First-principles data

Ca4 Sr5 (I4/mmm, #139) / r²SCAN / energy above hull 29 meV/atom / cohesive energy 1.90 eV/atom / states at Fermi level 1.22 per eV per atom / unenhanced Sommerfeld coefficient 25.83 mJ/(mol K²) / density 2.19 g/cm³
Y3CBi (P4/mbm) / r²SCAN / energy above hull 19 meV/atom / cohesive energy 5.14 eV/atom / states at Fermi level 0.61 per eV per atom / unenhanced Sommerfeld coefficient 7.15 mJ/(mol K²) / density 6.82 g/cm³ / formation energy with spin-orbit coupling -0.664 eV/atom
V4MoSe9S (R3m) / r2SCAN+rVV10 / energy above hull 12 meV/atom / cohesive energy 4.39 eV/atom / states at Fermi level 0.05 per eV per atom / unenhanced Sommerfeld coefficient 1.8 mJ/(mol K²) / density 5.71 g/cm³
Au1 Ba2 Sn2 Zn1 (P-6m2, #187) / r²SCAN / energy above hull 11 meV/atom / cohesive energy 3.29 eV/atom / states at Fermi level 0.53 per eV per atom / unenhanced Sommerfeld coefficient 7.56 mJ/(mol K²) / density 6.68 g/cm³ / formation energy with spin-orbit coupling -0.717 eV/atom
Cl7 Cu2 K2 Tl1 (I4/mmm, #139) / r2SCAN+rVV10 / energy above hull 15 meV/atom / cohesive energy 3.18 eV/atom / states at Fermi level 0.21 per eV per atom / unenhanced Sommerfeld coefficient 6.0 mJ/(mol K²) / density 3.87 g/cm³ / formation energy with spin-orbit coupling -1.360 eV/atom
Co2 Ge4 Ho3 (C2/m, #12) / r²SCAN / energy above hull 8 meV/atom / states at Fermi level 0.46 per eV per atom / unenhanced Sommerfeld coefficient 9.81 mJ/(mol K²) / density 9.05 g/cm³ / net moment without 4f moments 0.00 μB per formula unit
Fe3 Mg1 O12 Sr4 (Im-3m, #229) / r2SCAN+U / energy above hull 25 meV/atom / states at Fermi level 0.27 per eV per atom / unenhanced Sommerfeld coefficient 12.6 mJ/(mol K²) / density 5.32 g/cm³
P3 Pd4 Zr3 (Pnma, #62) / r²SCAN / energy above hull 0.0 meV/atom / cohesive energy 5.48 eV/atom / states at Fermi level 0.47 per eV per atom / unenhanced Sommerfeld coefficient 11.0 mJ/(mol K²) / density 8.32 g/cm³
Al3 Ir2 Ni1 Sc1 Zr2 (Amm2, #38) / r²SCAN / energy above hull 39 meV/atom / cohesive energy 5.90 eV/atom / states at Fermi level 0.58 per eV per atom / unenhanced Sommerfeld coefficient 12.24 mJ/(mol K²) / density 8.29 g/cm³ / formation energy with spin-orbit coupling -0.894 eV/atom
Ag2 Ba1 In9 (P6/mmm, #191) / r²SCAN / energy above hull 117 meV/atom / cohesive energy 2.58 eV/atom / states at Fermi level 0.48 per eV per atom / unenhanced Sommerfeld coefficient 13.6 mJ/(mol K²) / density 7.04 g/cm³
La1 P2 Zr1 (R-3m, #166) / r²SCAN / energy above hull 32 meV/atom / cohesive energy 5.76 eV/atom / states at Fermi level 0.40 per eV per atom / unenhanced Sommerfeld coefficient 3.76 mJ/(mol K²) / density 5.39 g/cm³
Ca2Ni6SiC (R-3m) / r²SCAN / energy above hull 18 meV/atom / cohesive energy 4.74 eV/atom / states at Fermi level 0.41 per eV per atom / unenhanced Sommerfeld coefficient 9.6 mJ/(mol K²) / density 5.77 g/cm³
Co2 P2 Y1 (P4/nmm, #129) / r²SCAN / energy above hull 43 meV/atom / cohesive energy 5.06 eV/atom / states at Fermi level 0.44 per eV per atom / unenhanced Sommerfeld coefficient 5.15 mJ/(mol K²) / density 6.50 g/cm³
Au1 Cu6 Zn5 (Immm, #71) / r²SCAN / energy above hull 13 meV/atom / cohesive energy 2.95 eV/atom / states at Fermi level 0.26 per eV per atom / unenhanced Sommerfeld coefficient 7.2 mJ/(mol K²) / density 9.78 g/cm³ / formation energy with spin-orbit coupling -0.110 eV/atom
Ba1 Mg1 Sr1 Zn1 (P4mm, #99) / r²SCAN / energy above hull 45 meV/atom / cohesive energy 1.86 eV/atom / states at Fermi level 0.68 per eV per atom / unenhanced Sommerfeld coefficient 6.40 mJ/(mol K²) / density 3.73 g/cm³
Am1 Cu2 La3 O8 (P4mm, #99) / r²SCAN / energy above hull 12 meV/atom / cohesive energy 5.99 eV/atom / states at Fermi level 0.30 per eV per atom / unenhanced Sommerfeld coefficient 9.8 mJ/(mol K²) / density 7.78 g/cm³ / formation energy with spin-orbit coupling -2.828 eV/atom